Simulation summary

Formula & Symmetry & Case & Theory & Result \\
\hline
In1 Mg2 Pt9 & P4/mmm & - & r²SCAN & per-atom electron population of the occupied Pt(5d) states 9.0; occupied Pt 5d band center relative to the Fermi level -3.25 eV; per-atom electron population of the occupied In(5s) states 1.2; occupied In 5s band center relative to the Fermi level -6.25 eV; per-atom electron population of the occupied In(5p) states 2.1; occupied In 5p band center relative to the Fermi level -4.73 eV \\
Ge1 Mg2 Sr1 & P4/nmm & - & r²SCAN & spectral position of the reflectivity minimum 740 nm; minimum reflectance of the dip 41 % \\
Ru2Pt3 & R-3m & (0001) surface, ending in Pt over Pt and Ru and, on the other side, ending in Pt over Ru & r²SCAN & averaged surface energy E$_{surf}$ 1.32 J/m^2; average isotropic surface stress (positive = tensile) 4.5 N/m \\
Bi1 Sc4 Sn1 Te2 & P2/m & - & r²SCAN+rVV10 & tin electric field gradient (V$_{zz}$) -0.54 ×10²¹ V/m²; η of the EFG at Sn 0.47; bismuth electric field gradient (V$_{zz}$) 0.94 ×10²¹ V/m²; η of the EFG at Bi 0.74; Bi quadrupolar coupling magnitude 9.57 MHz; highest pure quadrupole resonance frequency of bismuth 1.52 MHz \\